DFT results

Task: estimate the DFT (r2SCAN) result for Cd2Zn4S5Te (space group P3, No. 143).
Answer: volume of the unit cell (Z = 1) 272.9 Å³

Task: estimate the DFT (LDA) result for the indium bismuth telluride InBiTe2 (space group R3m, No. 160).
Answer: volume of the unit cell (hexagonal axes, 12 atoms) 383.9 Å³

Q: What does r²SCAN+rVV10 give for the bismuth copper telluride BiCuTe2 (space group Pnma, No. 62)?
A: The volume of the unit cell is 474.7 Å³ and the number of atoms in the cell is 16.

Task: estimate the DFT-PBEsol result for SiCP2 (space group P2_1, No. 4).
Answer: volume of the unit cell (16 atoms) 223.0 Å³ and volume per atom 13.94 Å³

Q: What does MACE-MPA-0 (machine-learned potential) give for Ag3NbSe3Te (space group R3m, No. 160)?
A: The volume of the unit cell (hexagonal axes, Z = 3) is 756.0 Å³ and the volume per atom is 31.50 Å³.

Task: estimate the DFT-PBEsol result for intermetallic NbPd2Au (space group R-3m, No. 166).
Answer: volume of the unit cell (hexagonal axes, Z = 3) 190.3 Å³

Task: estimate the PET-OMAD-S (machine-learned potential) result for Hf2Nb3C2N3 (space group C2/m, No. 12).
Answer: volume of the unit cell (Z = 2) 223.2 Å³ and volume per atom 11.16 Å³

Q: What does DFT (r2SCAN) give for the nickel indium antimonide NiIn2Sb3 (space group C2/c, No. 15)?
A: The volume of the unit cell is 1194 Å³ and the number of atoms in the cell is 48.

Q: What does PET-OMat-S (machine-learned potential) give for intermetallic IrCuAl4 (space group P4/mmm, No. 123)?
A: The volume of the unit cell is 101.9 Å³, the number of atoms in the cell is 6 and the volume per atom is 16.98 Å³.

Task: estimate the r²SCAN+rVV10 result for Mo2Te3Se (space group P3m1, No. 156).
Answer: volume of the unit cell 145.9 Å³ and number of formula units Z 1

Task: estimate the hybrid DFT (HSE06) result for Nb2Ru2CN (space group Imma, No. 74).
Answer: volume of the unit cell (Z = 4) 285.3 Å³

Q: What does r²SCAN+rVV10 give for Cs2TlNiICl5 (space group I4/mmm, No. 139)?
A: The volume of the unit cell is 1211 Å³ and the number of formula units Z is 4.

Q: What does vdW-DF-cx give for LiBa2Cu (space group P63/mmc)?
A: The volume of the unit cell is 293.3 Å³ and the number of atoms in the cell is 8.

Task: estimate the r²SCAN+rVV10 result for WB2S4 (space group R-3m, No. 166).
Answer: volume of the unit cell (hexagonal axes) 654.8 Å³ and number of formula units Z 6

Task: estimate the HSE06+D3(BJ) result for Ag2BrI3 (space group Pm) (remark: doubtful: it relaxed to a cell whose proportions differ from the given one's by over 8%).
Answer: volume of the unit cell (6 atoms) 182.5 Å³

Q: What does DFT-PBEsol give for GeSi5C5Sn (space group Cm, No. 8)?
A: The volume of the unit cell (24 atoms) is 303.4 Å³.

Task: estimate the DFT (r2SCAN) result for YBiGaAlO6 (space group P2_1, No. 4).
Answer: volume of the unit cell 218.6 Å³, number of formula units Z 2 and volume per atom 10.93 Å³

Task: estimate the DFT (r2SCAN) result for Hg3SSe2 (space group Cc, No. 9).
Answer: volume of the unit cell 679.9 Å³ and number of atoms in the cell 24

Q: What does DFT (r2SCAN) give for spinel CdAl2O4 (space group Fd-3m)?
A: The volume of the unit cell is 587.4 Å³, the number of formula units Z is 8 and the volume per atom is 10.49 Å³.

Task: estimate the DFT (r2SCAN) result for In3O3(BO3) (space group P6_3/m, No. 176).
Answer: volume of the unit cell (Z = 2) 256.8 Å³

Task: estimate the WC result for the cesium palladium iodide Cs2PdI6 (space group I4/mmm, No. 139).
Answer: volume of the unit cell 704.5 Å³ and number of formula units Z 2

Q: What does hybrid DFT (HSE06) give for VCr7 (space group I4/mmm)?
A: The volume of the unit cell is 180.7 Å³ and the number of atoms in the cell is 16.

Q: What does DFT (r2SCAN) give for KTaO3 (space group Cmmm)?
A: The volume of the unit cell is 267.3 Å³ and the number of formula units Z is 4.

Task: estimate the DFT-PBEsol result for SrCaSnO4 (space group Cmcm).
Answer: volume of the unit cell (Z = 4) 399.6 Å³ and volume per atom 14.27 Å³

Q: What does MACE-MPA-0 (machine-learned potential) give for MgTlO6Cl (space group P312, No. 149)?
A: The volume of the unit cell (Z = 1) is 106.7 Å³ and the volume per atom is 11.85 Å³.

Task: estimate the PBE+D3 result for GaAl3As2P2 (space group Pm, No. 6).
Answer: volume of the unit cell (8 atoms) 175.3 Å³

Task: estimate the r²SCAN+rVV10 result for C4H10CuIN2 (space group C2/m, No. 12).
Answer: volume of the unit cell (Z = 4) 696.2 Å³

Q: What does PET-OMat-S (machine-learned potential) give for HfWSi (space group Ima2)?
A: The volume of the unit cell is 197.0 Å³ and the number of formula units Z is 4.

Q: What does DFT (LDA) give for AgAuSn8 (space group C222)?
A: The volume of the unit cell is 484.7 Å³ and the number of atoms in the cell is 20.

Task: estimate the r²SCAN+rVV10 result for TbTmS2Cl2 (space group Pmm2, No. 25).
Answer: volume of the unit cell (Z = 1) 156.3 Å³

Task: estimate the PET-OMat-S (machine-learned potential) result for intermetallic Ba2Zn7Cd (space group P-4m2, No. 115) (remark: doubtful: it relaxed to a cell whose proportions differ from the given one's by over 8%).
Answer: volume of the unit cell 235.9 Å³ and number of atoms in the cell 10

Task: estimate the DFT-PBE result for the indium gallium arsenide InGaAs2 (space group Pmc2_1, No. 26).
Answer: volume of the unit cell 212.8 Å³, number of formula units Z 2 and volume per atom 26.60 Å³